With DFT (r2SCAN), we obtain for the (100) surface plane of Ag₃AsSe₄ [Pmn2₁] (thickness t = 8.0 Å) an avg. NN distance rNN of 2.454 angstrom, a separation of the film's two opposite outermost atomic planes of 7.276 angstrom and a smallest interatomic separation of 2.394 angstrom.

Calculations on the (100) surface of PdCuIn4 [I422] (13.2 Å film) with DFT (r2SCAN) yield an avg. NN distance rNN of 2.741 angstrom, a separation of the film's two opposite outermost atomic planes of 12.25 angstrom and a smallest interatomic separation of 2.702 angstrom.

With DFT (r2SCAN), we obtain for the (112̄0) surface plane of MgYAu₂Zn₂ [P3̄m1] (thickness t = 6.7 Å) an avg. NN distance rNN of 2.693 angstrom, a separation of the film's two opposite outermost atomic planes of 4.943 angstrom and a smallest interatomic separation of 2.553 angstrom.

Calculations on Al₈P₅Sb₃ [Pm] (+2.25% equibiaxial strain in (010), other strain components zero) with hybrid DFT (HSE06) yield an avg. NN distance rNN of 2.463 angstrom, a shortest Sb–X distance (X in the first shell) of 2.614 angstrom and a maximum first-shell Sb–neighbour separation r_max of 2.717 angstrom.